Calculated properties

At the r2SCAN meta-GGA level, monoclinic BaPt$_{2}$P$_{3}$ (space group P2$_{1}$/c, monoclinic) (temp. 600 K) shows a κ$_{lat}$ (a axis) of 1.5 W/mK, a lattice contribution to the b-axis thermal conductivity of 1.4 W/mK and a c-axis lattice thermal conductivity of 1.1 W/mK.

At the r2SCAN+rVV10 level, orthorhombic Sr$_{3}$TaAs$_{3}$O (space group Pnma, orthorhombic) (temp. 600 K) shows a κ$_{lat}$ (a axis) of 2.1 W/mK, a lattice contribution to the b-axis thermal conductivity of 2.0 W/mK and a c-axis lattice thermal conductivity of 1.2 W/mK.

At the r2SCAN+rVV10 level, tetragonal AuAl$_{5}$Te$_{8}$ (space group P$\bar{4}$2m, tetragonal) (temp. 600 K) shows a κ$_{lat}$ (a axis) of 0.78 W/mK, a lattice contribution to the b-axis thermal conductivity of 0.78 W/mK and a c-axis lattice thermal conductivity of 0.29 W/mK.

According to r2SCAN+U, monoclinic LaMoO$_{4}$ (space group C2/c, monoclinic) (temp. 600 K) has a lattice heat conductivity of 1.8 W/mK, an isotopically pure lattice thermal conductivity of 1.8 W/mK, a lattice contribution to the thermal conductivity with 100 nm grains of 1.6 W/mK, a phonon thermal diffusivity D$_{ph}$ of 0.65 mm²/s, an isochoric volumetric heat capacity of 2.81 MJ/(m³ K) and a heat-capacity-weighted anharmonic phonon linewidth as a percentage of frequency of 7.4.

At the r2SCAN+rVV10 level, CuZn2GaTe4 (space group I-42m) (at 300 K) shows a κ$_{lat}$ (a axis) of 13 W/mK, a lattice contribution to the b-axis thermal conductivity of 13 W/mK and a c-axis lattice thermal conductivity of 13 W/mK.

According to r2SCAN+U, triclinic CaCoP$_{2}$O$_{7}$ (space group P$\bar{1}$, triclinic) (temp. 300 K) has a lattice heat conductivity of 2.0 W/mK, an isotopically pure lattice thermal conductivity of 2.0 W/mK, a lattice contribution to the thermal conductivity with 100 nm grains of 1.8 W/mK, a phonon thermal diffusivity D$_{ph}$ of 0.83 mm²/s, an isochoric volumetric heat capacity of 2.40 MJ/(m³ K) and a heat-capacity-weighted anharmonic phonon linewidth as a percentage of frequency of 3.5.

At the r2SCAN meta-GGA level, triclinic TlPTeO$_{5}$ (space group P$\bar{1}$, triclinic) (temp. 300 K) shows a lattice heat conductivity of 1.1 W/mK, an isotopically pure lattice thermal conductivity of 1.1 W/mK, a lattice contribution to the thermal conductivity with 100 nm grains of 0.98 W/mK, a phonon thermal diffusivity D$_{ph}$ of 0.60 mm²/s, an isochoric volumetric heat capacity of 1.80 MJ/(m³ K) and a heat-capacity-weighted anharmonic phonon linewidth as a percentage of frequency of 4.3.

According to r2SCAN meta-GGA, monoclinic Bi$_{2}$O$_{2}$(SO$_{4}$) (space group C2/c, monoclinic) (temp. 300 K) has a κ$_{lat}$ (a axis) of 0.95 W/mK, a lattice contribution to the b-axis thermal conductivity of 1.2 W/mK and a c-axis lattice thermal conductivity of 1.7 W/mK.

According to r2SCAN meta-GGA, orthorhombic Sr$_{2}$YAlS$_{5}$ (space group Cmc2$_{1}$, orthorhombic) (temp. 600 K) has a lattice heat conductivity of 1.2 W/mK, an isotopically pure lattice thermal conductivity of 1.3 W/mK, a lattice contribution to the thermal conductivity with 100 nm grains of 1.1 W/mK, a phonon thermal diffusivity D$_{ph}$ of 0.74 mm²/s, an isochoric volumetric heat capacity of 1.68 MJ/(m³ K) and a heat-capacity-weighted anharmonic phonon linewidth as a percentage of frequency of 3.8.

According to r2SCAN+rVV10, monoclinic RhTeCl (space group C2/m, monoclinic) (temp. 600 K) has a lattice heat conductivity of 4.3 W/mK, an isotopically pure lattice thermal conductivity of 4.3 W/mK, a lattice contribution to the thermal conductivity with 100 nm grains of 3.3 W/mK, a phonon thermal diffusivity D$_{ph}$ of 2.4 mm²/s, an isochoric volumetric heat capacity of 1.75 MJ/(m³ K) and a heat-capacity-weighted anharmonic phonon linewidth as a percentage of frequency of 2.3.

According to r2SCAN+U, Ni5O6 (space group C2/m) (at 300 K) has a κ$_{lat}$ (a axis) of 12 W/mK, a lattice contribution to the b-axis thermal conductivity of 12 W/mK and a c-axis lattice thermal conductivity of 12 W/mK.

According to r2SCAN+U, rhombohedral NiMn$_{2}$Ti$_{3}$(PO$_{4}$)$_{6}$ (space group R3, rhombohedral) (temp. 300 K) has a κ$_{lat}$ (a axis) of 2.4 W/mK, a lattice contribution to the b-axis thermal conductivity of 2.4 W/mK and a c-axis lattice thermal conductivity of 2.1 W/mK.